Ca3Cu2Zn2P4 (P-3m1) was studied in r²SCAN+rVV10, where its net spin moment equals 0.00 μ_B/atom.